Simulation summary

Rh2Pt3Cu2 in R3m, #160, using the Co2Pt3Cu2 cell parameters by GGA-PBEsol -> average distance from each atom to its closest neighbor 2.555 Å, average of the 12 shortest interatomic distances from the Rh site 2.650 Å
Ti(10-11) on an YAlO3(001) substrate by r²SCAN+rVV10 (remark: this method failed a lab check: work of separation) -> work of separation W_sep 2.73 J/m^2
Na2Cr3Cl8 in C2/m, #12 by r²SCAN+U+rVV10 -> electron effective mass along the a axis 12 mₑ, electron mass parallel to the b-axis 13 mₑ
NbMo2Te2Se4 in P3m1, #156 by HSE -> calculated bandgap 0.00 eV